hexagonal Co7Cr (P-6m2, No. 187) by r2SCAN + SOC -> spin magnetization 1.09 T
orthorhombic AlNi5B2 (Immm, No. 71) by DFT (r2SCAN) -> average volume per atom 10.0 Å3/atom
P4/mmm PdHg(110) on Pnma GeS(100) by r2SCAN+rVV10 -> shortest interatomic distance across the interface 2.49 Å, interfacial dipole energy 0.30 eV
hexagonal IrRuB2 (P-6m2, No. 187) by DFT (r2SCAN) -> Re εr at 633 nm wavelength 6.5, ε″(633 nm) 12
rhombohedral In3Rh4Sc (R-3m, No. 166) by HSEsol -> calculated energy band gap 0.00 eV
rhombohedral Rh3NiRb2F12 (R-3m, No. 166) by hybrid DFT (HSE06) -> largest unsigned sphere-projected magnetic moment among nickel sites 1.75 μB, largest unsigned sphere-projected magnetic moment among rhodium sites 0.25 μB
Pb0.5Sc0.5S (Fm-3m), random alloy by r2SCAN+rVV10 (remark: The cell didn't keep the structure that is given, since its atoms moved up to 1.8 Å from their sites and it was strained by 10%, so its values are those of a distorted form) -> mixing energy per atom (ΔE_mix) 45.6 meV/atom, enthalpic interaction parameter 0.365 eV per shared site, theoretical density 5.45 g cm⁻³, (V − V_Vegard)/V_Vegard 14.1 %
monoclinic Ni6P7O24 (P2_1/m, No. 11) by r2SCAN+U -> per-atom electron population of the occupied Ni(3d) states 8.1, normalized first moment of the occupied Ni 3d projected density of states about EF -2.56 eV, per-atom electron population of the occupied P(3p) states 1.1, normalized first moment of the occupied P 3p projected density of states about EF -5.75 eV, per-atom electron population of the occupied O(2p) states 5.1, normalized first moment of the occupied O 2p projected density of states about EF -3.35 eV